Computed values

According to r²SCAN+D3(BJ), F<sub>2</sub>HP (P2<sub>1</sub>2<sub>1</sub>2<sub>1</sub>) has a conventional cell volume (16 atoms) of 195.1 Å³ and a volume per atom of 12.20 Å³. According to r²SCAN, HfTiNbN3 (P3m1) has a conventional cell volume of 63.85 Å³ and a number of formula units Z of 1. At the LDA level, InNi<sub>2</sub>Sb (Pmma) shows a conventional cell volume of 131.3 Å³ and a number of formula units Z of 2. According to r²SCAN, Co<sub>3</sub>MoNi<sub>4</sub> (I4/mmm) has a conventional cell volume of 178.9 Å³ and a number of atoms in the cell of 16. According to optB86b-vdW, CsCuS<sub>6</sub> (P-1) has a conventional cell volume of 794.2 Å³, a number of atoms in the cell of 32 and a volume per atom of 24.82 Å³. According to GGA-PBEsol, C<sub>3</sub>Mo<sub>2</sub>Ti<sub>2</sub> (C2/m) has a conventional cell volume of 155.1 Å³ and a number of atoms in the cell of 14. According to MS0, RhAl (P4/mmm) has a conventional cell volume of 26.26 Å³, a number of formula units Z of 1 and a volume per atom of 13.13 Å³. According to LDA, GeSiP2 (P3m1) has a conventional cell volume of 89.69 Å³, a number of formula units Z of 1 and a volume per atom of 22.42 Å³. At the r²SCAN+rVV10 level, FeAlSb (P4mm) shows a conventional cell volume of 161.3 Å³, a number of atoms in the cell of 9 and a volume per atom of 17.92 Å³. At the r²SCAN level, N<sub>10</sub>Si<sub>3</sub>Y<sub>6</sub> (R-3c) shows a conventional cell volume (hexagonal axes, 114 atoms) of 1725 Å³ and a volume per atom of 15.13 Å³. According to r²SCAN, CuInLi<sub>2</sub> (F-43m) has a conventional cell volume (16 atoms) of 247.2 Å³. According to r²SCAN, CCe<sub>2</sub>Cr<sub>2</sub>Si<sub>2</sub> (C2/m) has a conventional cell volume of 251.7 Å³ and a number of formula units Z of 2. According to r²SCAN, Ba<sub>2</sub>Ge<sub>2</sub>Ni (Pbcm) has a conventional cell volume of 596.4 Å³, a number of atoms in the cell of 20 and a volume per atom of 29.82 Å³. At the revPBE level, Ni<sub>2</sub>Y (Fd-3m) shows a conventional cell volume (24 atoms) of 371.8 Å³ and a volume per atom of 15.49 Å³. At the r²SCAN+rVV10 level, Sb<sub>5</sub>U<sub>3</sub>V (P6<sub>3</sub>/mcm) shows a conventional cell volume (18 atoms) of 451.4 Å³. At the GGA-PBEsol level, rhombohedral Sb (R-3m) shows a conventional cell volume (hexagonal axes, 6 atoms) of 178.8 Å³. At the rev-vdW-DF2 level, NbS<sub>4</sub>Ta (Pm) shows a conventional cell volume of 116.1 Å³ and a number of formula units Z of 1. According to GGA-PBEsol, Ag4MnCoAl2S8 (C2) has a conventional cell volume (32 atoms) of 645.5 Å³. According to GGA-PBE, Ge<sub>3</sub>Hf<sub>4</sub>O<sub>16</sub>Si (P-43m) has a conventional cell volume (24 atoms) of 601.8 Å³. According to PET-OMat-S (machine-learned potential), AgAuIr<sub>8</sub> (P2/m) has a conventional cell volume (Z = 1) of 150.8 Å³ and a volume per atom of 15.08 Å³. According to r²SCAN, Mn<sub>10</sub>Si<sub>2</sub>Zr (P2<sub>1</sub>) has a conventional cell volume (Z = 2) of 361.7 Å³. According to r²SCAN+D3(BJ)-ATM, MnP-type GePd (Pnma) has a conventional cell volume of 127.7 Å³, a number of atoms in the cell of 8 and a volume per atom of 15.96 Å³. At the PW91 level, N<sub>4</sub>NbTaZr<sub>2</sub> (P-6m2) shows a conventional cell volume (8 atoms) of 91.60 Å³. According to MACE-MPA-0+D3(BJ) (machine-learned potential), AlAs<sub>3</sub>Ga<sub>2</sub> (Cmc2<sub>1</sub>) has a conventional cell volume of 550.5 Å³ and a number of atoms in the cell of 24.